Computed values

* AgScS2 (R3m): DFT-r2SCAN D_calc 4.31 g/cm³, decomposition energy (negative if stable) -7 meV per atom
* Fe3IrSb8 (P2/m): DFT-r2SCAN D_calc 8.48 g/cm³, decomposition energy (negative if stable) 100 meV per atom, cohesive energy Ec 3.49 eV per atom, DOS at the Fermi level 0.27 per eV per atom
* orthorhombic LiMg2In2 (Cmmm, No. 65): DFT-r2SCAN D_calc 4.40 g/cm³, decomposition energy (negative if stable) 18 meV per atom, cohesive energy Ec 2.17 eV per atom, DOS at the Fermi level 0.33 per eV per atom
* tetragonal Li2MgSnTe4 (I-42m, No. 121): r2SCAN+rVV10 D_calc 4.31 g/cm³, decomposition energy (negative if stable) 19 meV per atom, cohesive energy Ec 3.08 eV per atom
* tetragonal RaCaSb (I4/mmm, No. 139): DFT-PBEsol D_calc 5.66 g/cm³, DOS at the Fermi level 0.38 per eV per atom
* tetragonal Ti4Sb2N (I4/mmm, No. 139): DFT-r2SCAN D_calc 6.15 g/cm³, decomposition energy (negative if stable) 59 meV per atom, cohesive energy Ec 5.00 eV per atom, DOS at the Fermi level 0.43 per eV per atom
* rhombohedral Na2LiNi3O8 (R-3m, No. 166): r2SCAN+U D_calc 4.02 g/cm³, decomposition energy (negative if stable) 85 meV per atom, DOS at the Fermi level 0.32 per eV per atom
* monoclinic Bi2CdS4 (C2/m, No. 12): r2SCAN+rVV10 D_calc 6.41 g/cm³, decomposition energy (negative if stable) -2 meV per atom, cohesive energy Ec 3.23 eV per atom
* rhombohedral RbLuS2 (R-3m, No. 166): r2SCAN+rVV10 D_calc 5.24 g/cm³, decomposition energy (negative if stable) -209 meV per atom, cohesive energy Ec 5.02 eV per atom
* tetragonal Ba2SnBrF5 (P4mm, No. 99): DFT-r2SCAN D_calc 5.21 g/cm³, decomposition energy (negative if stable) 3 meV per atom, cohesive energy Ec 4.82 eV per atom
* L12 hafnium trialuminide: DFT-r2SCAN D_calc 6.41 g/cm³, decomposition energy (negative if stable) 29 meV per atom, DOS at the Fermi level 0.44 per eV per atom [measured: HfAl3 (I4/mmm): density = 6.31 g/cm³ (X-ray)]
* tetragonal CuAu2TaSe4 (P-42m, No. 111): r2SCAN+D4 D_calc 7.75 g/cm³, decomposition energy (negative if stable) 56 meV per atom